Li2Tl2GeTe4 (Fmm2), (010) surface, another cut by DFT (r2SCAN) (remark: may be polar) -> surface energy per unit area 0.38 J m⁻²
YbAu4 (I4/m), (121) surface, ending in YbAu4 over YbAu4 by DFT (r2SCAN) -> surface energy per unit area 0.93 J m⁻²
KMo2O2Cl7 (C2/c), (010) surface, ending in KCl3 over 2 Cl and O2Cl2 by r2SCAN+U+rVV10 -> surface energy per unit area 0.14 J m⁻²
Bi₂SnHg(101) surface (Pmmn) by r2SCAN+rVV10 (remark: perhaps lowered by a distortion) -> surface energy per unit area 0.48 J m⁻²
ZrAg₂TeO₆(011̄5) surface (R3̄) by DFT (r2SCAN) (remark: may be polar) -> surface energy per unit area 1.22 J m⁻²
In₂ZnGeN₄(100) surface (I4̄2m), slab thickness = 7.1 Å by DFT (LDA) (remark: doubtful: it includes the strain energy of another functional's geometry) -> surface energy per unit area 2.66 J m⁻²
NaSnF2Br (P21/m), (010) surface, 8.1 Å film by DFT (PBEsol) -> surface energy per unit area 0.21 J m⁻²
Sc₄SiTe₃(100) surface (P2/c), terminated by a half layer of Te over 2 Sc by DFT (r2SCAN) -> surface energy per unit area 0.90 J m⁻²
Al₄NiCo₂(112̄0) surface (R3m), slab thickness = 5.4 Å by hybrid DFT (HSE06) (remark: doubtful: it includes the strain energy of another functional's geometry) -> surface energy per unit area 1.52 J m⁻²
InCdAgS₃(001) surface (Cm) by r2SCAN+rVV10 -> surface energy per unit area 0.58 J m⁻²
PbCl2-type europium(II) chloride(100) surface, terminated by Cl over Cl and 2 Eu by r2SCAN+rVV10 -> surface energy per unit area 0.52 J m⁻²
TiRu3O8 (Immm), (010) surface, ending in O over O and TiRu3O4 by DFT (r2SCAN) -> surface energy per unit area 1.00 J m⁻²
NiNb₂P(101̄) surface (P2₁/m), terminated by Ni over Nb by DFT (r2SCAN) -> surface energy per unit area 2.67 J m⁻²
CuHo₅S₄(110) surface (I4/m) by DFT (r2SCAN) -> surface energy per unit area 1.01 J m⁻²
AlPtCa(010) surface (Pbcm), slab thickness = 11.3 Å by DFT (r2SCAN) -> surface energy per unit area 1.40 J m⁻²
Fe₂Ti₄As₃(140) surface (Amm2) by DFT (r2SCAN) -> surface energy per unit area 1.61 J m⁻²
antimony pentachloride(112̄0) surface (P6₃/mmc) by r2SCAN+rVV10 -> surface energy per unit area 0.09 J m⁻²
YTi2Co2 (I4/mmm), (100) surface, 12.3 Å film by BEEF-vdW (remark: doubtful: it includes the strain energy of another functional's geometry) -> surface energy per unit area 1.89 J m⁻²
BeHg₂Te₃(130) surface (Imm2) by DFT (r2SCAN) -> surface energy per unit area 0.23 J m⁻²
CoPu₃(021) surface (Cmcm), terminated by Pu over PuCo by DFT (r2SCAN) -> surface energy per unit area 1.11 J m⁻²
GaAg₂Te₃(110) surface (Cc) by r2SCAN+rVV10 -> surface energy per unit area 0.39 J m⁻²
Cr₂MnK₂S₆(101̄) surface (C2/m) by DFT (r2SCAN) -> surface energy per unit area 0.44 J m⁻²
Heusler AlAu₂Sc(110) surface, slab thickness = 11.5 Å by hybrid DFT (HSE06) (remark: doubtful: it includes the strain energy of another functional's geometry) -> surface energy per unit area 1.21 J m⁻²
TcPuB₄(010) surface (Pbam), terminated by 2 B over Pu by DFT (r2SCAN) -> surface energy per unit area 2.61 J m⁻²